DFT results

- Au2Se3Ti (Imm2, orthorhombic): optB88-vdW volume of the conventional unit cell (Z = 2) 299.6 Å³
- AlBe2Ni3 (P-3m1, trigonal): r²SCAN unit cell volume 58.95 Å³, number of atoms in the cell 6
- K2PdPt (Pmma): optB86b-vdW cell volume 246.6 Å³, number of formula units Z 2
- AsBr5IInNa2 (P1, triclinic): PET-MAD-S 1.6 (machine-learned potential) volume of the unit cell 327.6 Å³, number of formula units Z 1
- Mo2S2Se4Sn (P3m1, trigonal): r²SCAN+rVV10 cell volume 197.4 Å³, number of formula units Z 1
- Li2MgZrO4 (I-4m2): MACE-MPA-0 (machine-learned potential) cell volume 164.9 Å³, number of formula units Z 2, volume per atom 10.31 Å³
- Co4Li2O5 (I-4m2, tetragonal): r²SCAN unit cell volume (22 atoms) 230.3 Å³
- N8NbTi7 (Fm-3m, cubic): r²SCAN unit cell volume (64 atoms) 617.6 Å³
- ordered Hf0.25Ti0.75O2 (C222, orthorhombic): PBE cell volume V 295.0 Å³, number of atoms in the cell 24
- GeMn3P4 (Cm, monoclinic): r²SCAN cell volume V 324.6 Å³, number of atoms in the cell 16
- Lu2Pd3S6 (Im-3m): rev-vdW-DF2 unit cell volume (Z = 4) 1135 Å³
- cubic CeO2: r²SCAN unit cell volume (12 atoms) 160.5 Å³